At the DFT-r2SCAN level, Ti4CoGe (P4/mcc) (remark: With all its spins parallel, the crystal lies 9.6 meV per spin above this order in r2SCAN, which is far less than in the model. So its spins don't follow the model, and none of these values can be relied on) shows an average spin moment per Ti atom including induced moments of 0.63 μB.
At the DFT-r2SCAN level, V₂RhAu (P4/mmm, #123) (remark: The state that began with all its spins parallel has lost its moments, and lies 62 meV per spin above this order in r2SCAN, which is far less than parallel spins do in the model. So its spins don't follow the model, and none of these values can be relied on) shows an average spin moment per V atom including induced moments of 1.29 μB.
According to r²SCAN+U, AgZnCo₂F₈ (Cmmm, #65) has an average spin moment per Ag atom including induced moments of 1 μB and an average spin moment per Co atom including induced moments of 3 μB.
According to DFT-r2SCAN, LuTi₂Ga₄ (I4/mmm, #139) has an average spin moment per Ti atom including induced moments of 0.84 μB.
At the r²SCAN+U level, Ag₃MnO₄ (C2/c, #15) shows an average spin moment per Mn atom including induced moments of 2 μB.
At the r²SCAN+U level, Ba₄CuRe₂O₁₂ (C2/m, #12) shows an average spin moment per Cu atom including induced moments of 1 μB.
According to r²SCAN+U, Eu₂H₃I (P3̄m1, #164) has an average spin moment per Eu atom including induced moments of 6.99 μB.
At the r²SCAN+U level, stibivanite (VSb2O5) (C2/c) shows an average spin moment per V atom including induced moments of 1 μB.
According to r²SCAN+U, CaAc₂VO₆ (P2₁/c, #14) has an average spin moment per V atom including induced moments of 1 μB.
According to r²SCAN+U, BaCu(CO₃)F₂ (P6₃/m, #176) has an average spin moment per Cu atom including induced moments of 1 μB.
At the r²SCAN+U level, SrCoAs₂O₇ (P2₁/c, #14) shows an average spin moment per Co atom including induced moments of 3 μB.
According to r²SCAN+U, La₂FeInO₆ (P2₁/c, #14) has an average spin moment per Fe atom including induced moments of 5 μB.
According to DFT-r2SCAN, CaIr2O6 (P-31m) has an average spin moment per Ir atom including induced moments of 1.74 μB.
At the DFT-r2SCAN level, Pt2VGa (P4/mmm) shows an average spin moment per V atom including induced moments of 2.01 μB.
According to DFT-r2SCAN, V3Cr2Ru (P4/mmm) has an average spin moment per Cr atom including induced moments of 1.32 μB.
According to r²SCAN+U+rVV10, RbLiMnBr₄ (P2₁/m, #11) has an average spin moment per Mn atom including induced moments of 5 μB.
According to DFT-r2SCAN, Sr2SmCu2TaO8 (P4/mmm) has an average spin moment per Cu atom including induced moments of 0.64 μB.
According to r²SCAN+U, CaLa₂Cr₂Ti₂O₁₂ (C2, #5) has an average spin moment per Cr atom including induced moments of 2 μB.
According to DFT-r2SCAN, CrO₂ (Pnma, #62) has an average spin moment per Cr atom including induced moments of 2 μB.
According to DFT-r2SCAN, RbNi₂F₆ (Fd3̄m, #227) has an average spin moment per Ni atom including induced moments of 1.49 μB.